Simulation summary

R-3 BaSnF6(11-20) on R3m Sb2TeSe2(0001) / r2SCAN+rVV10 / work of separation 0.21 J/m2 / shortest interatomic distance across the interface 3.07 Å
Fm-3m ThN(100) on Fd-3m HfW2(100) / r2SCAN+rVV10 / work of separation 3.44 J/m2 / shortest interatomic distance across the interface 2.08 Å / Φ(ThN) − Φ(HfW2) -1.56 eV
SrS(100) [Fm-3m] deposited on Ba3As2O8(0001) [R-3m] / r2SCAN+rVV10 / work of separation 0.39 J/m2 / shortest interatomic distance across the interface 2.75 Å / interfacial dipole shift 1.40 eV
PaN(100) [Fm-3m] deposited on SrWO4(001) [I41/a] / r2SCAN+rVV10 (remark: this method failed a lab check: work of separation) / work of separation 1.34 J/m2
Cr(110)/Nb2O5(111) / r2SCAN+rVV10 (remark: this method failed a lab check: a work of adhesion's change between two substrates) / work of separation 2.05 J/m2 / work of adhesion (capped at twice the metal surface energy) 2.05 J/m2 / Young–Dupré contact angle 110 degrees
Sc2C(0001) [P-3m1] deposited on YPO4(100) [I41/amd] / r2SCAN+rVV10 (remark: this method failed a lab check: work of separation) / work of separation 1.31 J/m2
Se(10-10) [P3121] deposited on Si(110) [Fd-3m], lattice match 2 / r2SCAN+rVV10 / work of separation 1.48 J/m2 / shortest interatomic distance across the interface 2.23 Å / interfacial dipole shift -0.306 eV
Im-3m Na(100) on Cmcm TiSi2(001), fit 4 / r2SCAN+rVV10 / work of separation 0.864 J/m2 / shortest interatomic distance across the interface 2.82 Å / Φ(Na) − Φ(TiSi2) -1.92 eV